[PET-OMat-S+D3(BJ) (machine-learned potential)] Mg2Ga2S2Se3 (space group No. 164), 2D sheet, 1-layer: energy of cleavage = 0.29 J/m^2
[SevenNet-l3i5+D3(BJ) (machine-learned potential)] Mo2S3Te (space group C2/m), sheet, 2 layers: energy of cleavage = 0.47 J/m^2